PbS (lead sulphide) in Pnma, holes by HSE06 + spin-orbit coupling => thermoelectric power (TEP) at 300 K with doping of 1e+18 per cubic centimetre 453 uV/K, thermoelectric power (TEP) at 300 K with doping of 1e+19 per cubic centimetre 263 uV/K, thermoelectric power (TEP) at 300 K with doping of 1e+20 per cubic centimetre 119 uV/K, thermoelectric power (TEP) at 300 K with doping of 1e+21 per cubic centimetre 52 uV/K
Al₂Si₂O₇ in C2/m, holes by r²SCAN + spin-orbit coupling => thermoelectric power (TEP) at 300 K with doping of 1e+18 per cubic centimetre 781 uV/K, thermoelectric power (TEP) at 300 K with doping of 1e+19 per cubic centimetre 583 uV/K, thermoelectric power (TEP) at 300 K with doping of 1e+20 per cubic centimetre 386 uV/K, thermoelectric power (TEP) at 300 K with doping of 1e+21 per cubic centimetre 197 uV/K
pyrite-type MgSe2 in Pa-3, electrons by r²SCAN + spin-orbit coupling => thermoelectric power (TEP) at 300 K with doping of 1e+18 per cubic centimetre -638 uV/K, thermoelectric power (TEP) at 300 K with doping of 1e+19 per cubic centimetre -441 uV/K, thermoelectric power (TEP) at 300 K with doping of 1e+20 per cubic centimetre -248 uV/K, thermoelectric power (TEP) at 300 K with doping of 1e+21 per cubic centimetre -88 uV/K
ScAgBa₂O₄ in P4/mmm, electrons by HSE06 + spin-orbit coupling => thermoelectric power (TEP) at 300 K with doping of 1e+18 per cubic centimetre -612 uV/K, thermoelectric power (TEP) at 300 K with doping of 1e+19 per cubic centimetre -415 uV/K, thermoelectric power (TEP) at 300 K with doping of 1e+20 per cubic centimetre -224 uV/K, thermoelectric power (TEP) at 300 K with doping of 1e+21 per cubic centimetre -66 uV/K